First-principles data

Calculations on cubic double perovskite Ba2FeMoO6 with PBEsol+DMFT yield a largest long-lived d-shell local moment in the paramagnetic state of 4.744 μ_B and a largest instantaneous d-electron local moment of 4.769 μ_B.
With PBEsol+DMFT, we obtain for Hf2NbCN2 [Imm2, no. 44] a largest long-lived d-shell local moment in the paramagnetic state of 0.088 μ_B, a largest instantaneous d-electron local moment of 1.635 μ_B and a QP mass enhancement of 1.060.
With PBEsol+DMFT, we obtain for the (010) surface of AgMnBr3 [C2/m] (12.2 Å film) a largest long-lived d-shell local moment in the paramagnetic state of 4.880 μ_B and a largest instantaneous d-electron local moment of 4.891 μ_B.
With PBEsol+DMFT, we obtain for Co2Pd3Pt4 [C2/m, no. 12] a largest long-lived d-shell local moment in the paramagnetic state of 1.684 μ_B, a largest instantaneous d-electron local moment of 1.942 μ_B and a QP mass enhancement of 2.914.
Calculations on TiTaRe3 [Fmm2] (at 20 GPa) with PBEsol+DMFT yield a largest long-lived d-shell local moment in the paramagnetic state of 0.069 μ_B, a largest instantaneous d-electron local moment of 1.596 μ_B and a QP mass enhancement of 1.022.
With PBEsol+DMFT, we obtain for Ba2ZrPdO6 [Fm-3m, no. 225] a largest long-lived d-shell local moment in the paramagnetic state of 0.029 μ_B and a largest instantaneous d-electron local moment of 1.102 μ_B.
Calculations on Ti4N2PSe [P-6m2, no. 187] with PBEsol+DMFT yield a largest long-lived d-shell local moment in the paramagnetic state of 0.111 μ_B, a largest instantaneous d-electron local moment of 1.548 μ_B and a QP mass enhancement of 1.190.
With PBEsol+DMFT, we obtain for a (11-20) film of VTlF2 (film thickness ~10 Å, plane indexed on the ordered lattice) a largest long-lived d-shell local moment in the paramagnetic state of 2.986 μ_B and a largest instantaneous d-electron local moment of 3.015 μ_B.
With PBEsol+DMFT, we obtain for NbSi2C3 [P63mc, no. 186] a largest long-lived d-shell local moment in the paramagnetic state of 0.129 μ_B, a largest instantaneous d-electron local moment of 1.628 μ_B and a QP mass enhancement of 1.066.
Calculations on Ag substituting for Mg in MgMnP [P4/nmm] (1 in 8) with PBEsol+DMFT yield a largest long-lived d-shell local moment in the paramagnetic state of 2.414 μ_B and a largest instantaneous d-electron local moment of 2.869 μ_B.
Calculations on La2RhGa [Amm2, no. 38] with PBEsol+DMFT yield a largest long-lived d-shell local moment in the paramagnetic state of 0.000 μ_B, a largest instantaneous d-electron local moment of 1.189 μ_B and a QP mass enhancement of 1.014.
With PBEsol+DMFT, we obtain for TiRhCoTl [I-4m2] (on the lattice of TiRhCoCd) a largest long-lived d-shell local moment in the paramagnetic state of 0.651 μ_B, a largest instantaneous d-electron local moment of 1.562 μ_B and a QP mass enhancement of 1.874.
Calculations on FeCo4Ni8 [C2/m] (at 4 GPa) with PBEsol+DMFT yield a largest long-lived d-shell local moment in the paramagnetic state of 2.144 μ_B and a largest instantaneous d-electron local moment of 2.527 μ_B.
Calculations on A15 Nb3Si with PBEsol+DMFT yield a largest long-lived d-shell local moment in the paramagnetic state of 0.141 μ_B, a largest instantaneous d-electron local moment of 1.726 μ_B and a QP mass enhancement of 1.113.
Calculations on InMnVBr6 [P312, no. 149] with PBEsol+DMFT yield a largest long-lived d-shell local moment in the paramagnetic state of 4.772 μ_B and a largest instantaneous d-electron local moment of 4.798 μ_B.
Calculations on HgNi [Pm-3m, no. 221] with PBEsol+DMFT yield a largest long-lived d-shell local moment in the paramagnetic state of 0.097 μ_B, a largest instantaneous d-electron local moment of 0.924 μ_B and a QP mass enhancement of 1.529.
Calculations on RuGaH6 [R-3, no. 148] with PBEsol+DMFT yield a largest long-lived d-shell local moment in the paramagnetic state of 0.978 μ_B and a largest instantaneous d-electron local moment of 1.531 μ_B.
With PBEsol+DMFT, we obtain for Ta2RhPt [Cmmm, no. 65] a largest long-lived d-shell local moment in the paramagnetic state of 0.045 μ_B, a largest instantaneous d-electron local moment of 1.250 μ_B and a QP mass enhancement of 1.017.
With PBEsol+DMFT, we obtain for CoPtAgCu [Pmm2, no. 25] (cell parameters taken from CoNiAgCu) a largest long-lived d-shell local moment in the paramagnetic state of 1.215 μ_B, a largest instantaneous d-electron local moment of 1.712 μ_B and a QP mass enhancement of 3.122.
With PBEsol+DMFT, we obtain for VWS3Se [P3m1, no. 156] a largest long-lived d-shell local moment in the paramagnetic state of 0.558 μ_B, a largest instantaneous d-electron local moment of 1.836 μ_B and a QP mass enhancement of 1.548.
With PBEsol+DMFT, we obtain for Co4Pd4PtNi4 [I4/m, no. 87] a largest long-lived d-shell local moment in the paramagnetic state of 1.636 μ_B and a largest instantaneous d-electron local moment of 1.891 μ_B.
With PBEsol+DMFT, we obtain for Pt3AgNi4 [P2/m, no. 10] a largest long-lived d-shell local moment in the paramagnetic state of 0.591 μ_B, a largest instantaneous d-electron local moment of 1.055 μ_B and a QP mass enhancement of 2.344.
Calculations on Mn3ZnGe2 [P6/mmm, no. 191] with PBEsol+DMFT yield a largest long-lived d-shell local moment in the paramagnetic state of 1.784 μ_B, a largest instantaneous d-electron local moment of 2.522 μ_B and a QP mass enhancement of 4.282.
With PBEsol+DMFT, we obtain for W2Mo2RuRhCo10 [Imm2] a largest long-lived d-shell local moment in the paramagnetic state of 0.281 μ_B, a largest instantaneous d-electron local moment of 1.771 μ_B and a QP mass enhancement of 1.494.
With PBEsol+DMFT, we obtain for ErZrCo2 [Amm2, no. 38] a largest long-lived d-shell local moment in the paramagnetic state of 0.142 μ_B, a largest instantaneous d-electron local moment of 1.435 μ_B and a QP mass enhancement of 1.234.
Calculations on YZr2Ni [P4mm, no. 99] with PBEsol+DMFT yield a largest long-lived d-shell local moment in the paramagnetic state of 0.060 μ_B, a largest instantaneous d-electron local moment of 1.022 μ_B and a QP mass enhancement of 1.054.
Calculations on VIrCoSn [F-43m, no. 216] with PBEsol+DMFT yield a largest long-lived d-shell local moment in the paramagnetic state of 1.318 μ_B and a largest instantaneous d-electron local moment of 2.167 μ_B.
With PBEsol+DMFT, we obtain for FeCo4In5 [P4/mmm, no. 123] (under uniaxial strain of +0.8% in the [110] direction) a largest long-lived d-shell local moment in the paramagnetic state of 1.763 μ_B, a largest instantaneous d-electron local moment of 2.260 μ_B and a QP mass enhancement of 2.689.
Calculations on Co2PdSi2 [P3m1, no. 156] (cell parameters taken from Co2NiSi2) with PBEsol+DMFT yield a largest long-lived d-shell local moment in the paramagnetic state of 1.726 μ_B and a largest instantaneous d-electron local moment of 1.908 μ_B.
Calculations on MgTi2TaO6 [R3, no. 146] (ε_biax = -1.6% in the (0001) plane) with PBEsol+DMFT yield a largest long-lived d-shell local moment in the paramagnetic state of 0.544 μ_B, a largest instantaneous d-electron local moment of 1.446 μ_B and a QP mass enhancement of 1.467.
Calculations on a (001) film of Cr3Co (~8 Å slab cut parallel to {110} of the cubic parent structure, with Ni occupying the outermost Co sites) with PBEsol+DMFT yield a largest long-lived d-shell local moment in the paramagnetic state of 2.377 μ_B and a largest instantaneous d-electron local moment of 3.054 μ_B.
Calculations on VGe2 [P6222, no. 180] (ε_biax = -2% in the (0001) plane) with PBEsol+DMFT yield a largest long-lived d-shell local moment in the paramagnetic state of 0.291 μ_B, a largest instantaneous d-electron local moment of 1.895 μ_B and a QP mass enhancement of 1.291.